{"compound": "monoclinic Y3LaO6", "space_group": "C2, monoclinic", "system": "point defect N_O, site 4c at 0.16 0.41 0.02, in the growth that favours it most", "method": "r²SCAN with HSE06 band edges", "remark": "further charges may be stable", "formation energy in the +2 charge state with the Fermi level at the valence band maximum [eV]": -1.31, "formation energy in the 0 charge state with the Fermi level at the valence band maximum [eV]": 2.00, "formation energy in the -1 charge state with the Fermi level at the valence band maximum [eV]": 4.29}
{"compound": "monoclinic Hf3N4", "space_group": "C2/m, monoclinic", "system": "point defect C_N, site 4i at 0.38 0 0.11, in the growth that favours it most", "method": "r²SCAN with HSE06 band edges", "formation energy in the +3 charge state with the Fermi level at the valence band maximum [eV]": 0.90, "formation energy in the +2 charge state with the Fermi level at the valence band maximum [eV]": 1.68, "formation energy in the -1 charge state with the Fermi level at the valence band maximum [eV]": 3.09}
{"compound": "monoclinic Cd2BiAg3O6", "space_group": "C2/m, monoclinic", "system": "point defect Ag_Cd, in equilibrium with the phases into which the crystal would decompose", "method": "r²SCAN with HSE06 band edges", "formation energy in the +1 charge state with the Fermi level at the valence band maximum [eV]": 0.26, "formation energy in the 0 charge state with the Fermi level at the valence band maximum [eV]": 0.85, "formation energy in the -1 charge state with the Fermi level at the valence band maximum [eV]": 2.48}
{"compound": "rhombohedral PtS2", "space_group": "R-3m, rhombohedral", "system": "point defect H_i, in the growth that favours it most", "method": "r²SCAN+rVV10 with HSE06 band edges", "formation energy in the +1 charge state with the Fermi level at the valence band maximum [eV]": 0.07, "formation energy in the 0 charge state with the Fermi level at the valence band maximum [eV]": 1.46, "formation energy in the -1 charge state with the Fermi level at the valence band maximum [eV]": 3.08}
{"compound": "orthorhombic CdNaAs", "space_group": "Pnma, orthorhombic", "system": "point defect V_Cd, in the growth that favours it most", "method": "r²SCAN with HSE06 band edges", "formation energy in the +2 charge state with the Fermi level at the valence band maximum [eV]": 2.30, "formation energy in the 0 charge state with the Fermi level at the valence band maximum [eV]": 1.50, "formation energy in the -1 charge state with the Fermi level at the valence band maximum [eV]": 1.52, "formation energy in the -2 charge state with the Fermi level at the valence band maximum [eV]": 1.60}
{"compound": "CaSn2F6", "space_group": "P-1", "system": "interstitial H, in the growth that favours it most", "method": "r²SCAN+rVV10 with HSE06 band edges", "formation energy in the +1 charge state with the Fermi level at the valence band maximum [eV]": -0.54, "formation energy in the 0 charge state with the Fermi level at the valence band maximum [eV]": 2.37, "formation energy in the -1 charge state with the Fermi level at the valence band maximum [eV]": 4.49}
{"compound": "rhombohedral Te", "space_group": "R-3, rhombohedral", "system": "point defect H_i, in the growth that favours it most", "method": "r²SCAN+rVV10 with HSE06 band edges", "formation energy in the +1 charge state with the Fermi level at the valence band maximum [eV]": 1.00, "formation energy in the -1 charge state with the Fermi level at the valence band maximum [eV]": 2.01}
{"compound": "trigonal Dy2O3", "space_group": "P-3m1, trigonal", "system": "point defect C_O, site 1a at 0 0 0, in the growth that favours it most", "method": "r²SCAN with HSE06 band edges", "remark": "further charges may be stable", "formation energy in the -2 charge state with the Fermi level at the valence band maximum [eV]": 9.31}
{"compound": "In2AsP", "space_group": "I-42d", "system": "Sn on In's site, in the growth that favours it most", "method": "r²SCAN+rVV10 with HSE06 band edges", "formation energy in the +1 charge state with the Fermi level at the valence band maximum [eV]": -0.59, "formation energy in the 0 charge state with the Fermi level at the valence band maximum [eV]": 0.31}
{"compound": "orthorhombic ordered Mg0.25Cd0.75Te", "space_group": "Amm2, orthorhombic", "system": "point defect V_Cd, site 2a at 0 0 0.5, in the growth that favours it most", "method": "r²SCAN+rVV10 with HSE06 band edges", "remark": "further charges may be stable", "formation energy in the +2 charge state with the Fermi level at the valence band maximum [eV]": 1.61, "formation energy in the 0 charge state with the Fermi level at the valence band maximum [eV]": 2.05, "formation energy in the -1 charge state with the Fermi level at the valence band maximum [eV]": 2.40, "formation energy in the -2 charge state with the Fermi level at the valence band maximum [eV]": 3.22}
{"compound": "monoclinic Lu2Si2O7", "space_group": "C2/m, monoclinic", "system": "point defect V_Si, in the growth that favours it most", "method": "r²SCAN with HSE06 band edges", "formation energy in the +3 charge state with the Fermi level at the valence band maximum [eV]": 2.06, "formation energy in the +2 charge state with the Fermi level at the valence band maximum [eV]": 3.33, "formation energy in the +1 charge state with the Fermi level at the valence band maximum [eV]": 4.64, "formation energy in the 0 charge state with the Fermi level at the valence band maximum [eV]": 6.95, "formation energy in the -1 charge state with the Fermi level at the valence band maximum [eV]": 9.68}
{"compound": "zircon-type ScAsO4", "space_group": "I4_1/amd, tetragonal", "system": "point defect V_As, in the growth that favours it most", "method": "r²SCAN with HSE06 band edges", "formation energy in the +2 charge state with the Fermi level at the valence band maximum [eV]": 1.91, "formation energy in the +1 charge state with the Fermi level at the valence band maximum [eV]": 3.91, "formation energy in the 0 charge state with the Fermi level at the valence band maximum [eV]": 6.53, "formation energy in the -1 charge state with the Fermi level at the valence band maximum [eV]": 9.45, "formation energy in the -5 charge state with the Fermi level at the valence band maximum [eV]": 22.54}
{"compound": "hexagonal CrSi2", "system": "point defect Ga_Si, in the growth that favours it most", "method": "r²SCAN with HSE06 band edges", "remark": "further charges may be stable", "formation energy in the -1 charge state with the Fermi level at the valence band maximum [eV]": 0.81}
{"compound": "K2Te3", "space_group": "Pnma", "system": "Se on Te's site, site 4c at 0.02 0.25 0.7, in the growth that favours it most", "method": "r²SCAN+rVV10 with HSE06 band edges", "formation energy in the 0 charge state with the Fermi level at the valence band maximum [eV]": 0.10, "formation energy in the -1 charge state with the Fermi level at the valence band maximum [eV]": 1.57}
{"compound": "monoclinic Y2O4", "space_group": "C2/m, monoclinic", "system": "point defect Cl_O, site 4i at 0.41 0 0.56, in equilibrium with the phases into which the crystal would decompose", "method": "r²SCAN with HSE06 band edges", "formation energy in the +1 charge state with the Fermi level at the valence band maximum [eV]": 1.60, "formation energy in the 0 charge state with the Fermi level at the valence band maximum [eV]": 3.68, "formation energy in the -1 charge state with the Fermi level at the valence band maximum [eV]": 6.29}
{"compound": "monoclinic AuCuSe4", "space_group": "P2_1/m, monoclinic", "system": "point defect Br_Se, site 2e at 0.65 0.25 0.07, in the growth that favours it most", "method": "r²SCAN with HSE06 band edges", "remark": "further charges may be stable", "formation energy in the +1 charge state with the Fermi level at the valence band maximum [eV]": 1.02, "formation energy in the 0 charge state with the Fermi level at the valence band maximum [eV]": 1.49}
{"compound": "orthorhombic Y2BaO4", "space_group": "Pnma, orthorhombic", "system": "point defect Mg_Y, site 4c at 0.07 0.25 0.39, in the growth that favours it most", "method": "r²SCAN with HSE06 band edges", "remark": "further charges may be stable", "formation energy in the +1 charge state with the Fermi level at the valence band maximum [eV]": 1.17, "formation energy in the 0 charge state with the Fermi level at the valence band maximum [eV]": 2.16, "formation energy in the -1 charge state with the Fermi level at the valence band maximum [eV]": 3.09}
{"compound": "Bi4In2S9", "space_group": "P-3c1", "system": "S on Bi's site, site 4d at 1/3 2/3 0.31, in the growth that favours it most", "method": "r²SCAN+rVV10 with HSE06 band edges", "remark": "further charges may be stable", "formation energy in the +1 charge state with the Fermi level at the valence band maximum [eV]": 0.77, "formation energy in the 0 charge state with the Fermi level at the valence band maximum [eV]": 1.28, "formation energy in the -1 charge state with the Fermi level at the valence band maximum [eV]": 1.70}
{"compound": "MoFe2P12", "space_group": "Pbcn", "system": "Se on P's site, site 8d at 0.09 0.44 0.36, in the growth that favours it most", "method": "r²SCAN with HSE06 band edges", "remark": "further charges may be stable", "formation energy in the +1 charge state with the Fermi level at the valence band maximum [eV]": 0.38, "formation energy in the 0 charge state with the Fermi level at the valence band maximum [eV]": 1.00}
{"compound": "2H-MoSe2", "space_group": "P6_3/mmc, hexagonal", "system": "point defect V_Se, in the growth that favours it most", "method": "r²SCAN+rVV10 with HSE06 band edges", "remark": "The perfect crystal gains by a distortion that a defect or a carrier set off in another calculation, so it is probably unstable at 0 K, and these numbers are for the undistorted form", "formation energy in the 0 charge state with the Fermi level at the valence band maximum [eV]": 1.91, "formation energy in the -1 charge state with the Fermi level at the valence band maximum [eV]": 2.90, "formation energy in the -2 charge state with the Fermi level at the valence band maximum [eV]": 4.50}
{"compound": "monoclinic ordered AgTe0.5S1.5", "space_group": "Cc, monoclinic", "system": "point defect Nb_Te, in the growth that favours it most", "method": "r²SCAN with HSE06 band edges", "formation energy in the +1 charge state with the Fermi level at the valence band maximum [eV]": 0.33, "formation energy in the 0 charge state with the Fermi level at the valence band maximum [eV]": 1.32, "formation energy in the -1 charge state with the Fermi level at the valence band maximum [eV]": 2.74}
{"compound": "Cu2SiS3", "space_group": "Cmc21", "system": "Cu vacancy, in the growth that favours it most", "method": "r²SCAN with HSE06 band edges", "formation energy in the 0 charge state with the Fermi level at the valence band maximum [eV]": 1.12, "formation energy in the -1 charge state with the Fermi level at the valence band maximum [eV]": 1.25}
{"compound": "trigonal ordered Ge0.75Si0.25O2", "space_group": "P3_221, trigonal", "system": "point defect Cl_O, site 6c at 0.19 0.55 0.92, in the growth that favours it most", "method": "r²SCAN with HSE06 band edges", "remark": "further charges may be stable", "formation energy in the +1 charge state with the Fermi level at the valence band maximum [eV]": -2.00, "formation energy in the 0 charge state with the Fermi level at the valence band maximum [eV]": 2.42, "formation energy in the -1 charge state with the Fermi level at the valence band maximum [eV]": 6.65}
{"compound": "tetragonal ordered Mg0.75Cd0.25Te", "space_group": "P-4m2, tetragonal", "system": "point defect In_Cd, in the growth that favours it most", "method": "r²SCAN+rVV10 with HSE06 band edges", "formation energy in the +1 charge state with the Fermi level at the valence band maximum [eV]": -1.16, "formation energy in the -1 charge state with the Fermi level at the valence band maximum [eV]": 3.16}
{"compound": "Mo2Se3S", "space_group": "P3m1", "system": "Re on Mo's site, site 1b at 1/3 2/3 0.49, in the growth that favours it most", "method": "r²SCAN+rVV10 with HSE06 band edges", "remark": "further charges may be stable", "formation energy in the +1 charge state with the Fermi level at the valence band maximum [eV]": -0.14, "formation energy in the -1 charge state with the Fermi level at the valence band maximum [eV]": 2.53}
{"compound": "tetragonal Pb3O4", "space_group": "P4_2/mbc, tetragonal", "system": "point defect Cl_O, site 8h at 0.09 0.63 0, in equilibrium with the phases into which the crystal would decompose", "method": "r²SCAN with HSE06 band edges", "formation energy in the +1 charge state with the Fermi level at the valence band maximum [eV]": 0.27, "formation energy in the -1 charge state with the Fermi level at the valence band maximum [eV]": 3.85}
{"compound": "tetragonal Ga2SiS", "space_group": "I-42d, tetragonal", "system": "point defect V_Si, in the growth that favours it most", "method": "r²SCAN with HSE06 band edges", "remark": "further charges may be stable", "formation energy in the -2 charge state with the Fermi level at the valence band maximum [eV]": 3.79}
{"compound": "trigonal AlGeP", "space_group": "P3m1, trigonal", "system": "point defect O_P, site 1c at 2/3 1/3 0.41, in the growth that favours it most", "method": "r²SCAN with HSE06 band edges", "formation energy in the +1 charge state with the Fermi level at the valence band maximum [eV]": 2.70, "formation energy in the 0 charge state with the Fermi level at the valence band maximum [eV]": 2.56, "formation energy in the -1 charge state with the Fermi level at the valence band maximum [eV]": 3.03}
{"compound": "tetragonal ZrOTe", "space_group": "P4/nmm, tetragonal", "system": "point defect O_i, in the growth that favours it most", "method": "r²SCAN+rVV10 with HSE06 band edges", "remark": "further charges may be stable", "formation energy in the 0 charge state with the Fermi level at the valence band maximum [eV]": 1.91, "formation energy in the -2 charge state with the Fermi level at the valence band maximum [eV]": 5.01}
{"compound": "orthorhombic Cu2SrGeSe4", "space_group": "Ama2, orthorhombic", "system": "point defect Al_Ge, in the growth that favours it most", "method": "r²SCAN with HSE06 band edges", "formation energy in the 0 charge state with the Fermi level at the valence band maximum [eV]": 1.02, "formation energy in the -1 charge state with the Fermi level at the valence band maximum [eV]": 1.11}
{"compound": "tetragonal Ga4GeSb2Te", "space_group": "I-42m, tetragonal", "system": "point defect Mg_Ga, in the growth that favours it most", "method": "r²SCAN+rVV10 with HSE06 band edges", "formation energy in the 0 charge state with the Fermi level at the valence band maximum [eV]": 1.55, "formation energy in the -1 charge state with the Fermi level at the valence band maximum [eV]": 1.57}
{"compound": "tetragonal Ba2GeSb4S10", "space_group": "P4_2/mbc, tetragonal", "system": "point defect V_Ba, in the growth that favours it most", "method": "r²SCAN+rVV10 with HSE06 band edges", "formation energy in the +2 charge state with the Fermi level at the valence band maximum [eV]": 0.59, "formation energy in the -2 charge state with the Fermi level at the valence band maximum [eV]": 2.69}